Calculated properties

Formula & Symmetry & Functional & Result \\
\hline
rhombohedral Sc$_2$NbMo$_3$ & R$\bar{3}$m, no. 166 & mBEEF & conventional cell volume (hexagonal axes, 18 atoms) 331.6 Å³ \\
hexagonal LuAuSi & P$\bar{6}$m2, no. 187 & DFT-PBEsol & volume of the unit cell 111.7 Å³; number of formula units Z 2; volume per atom 18.62 Å³ \\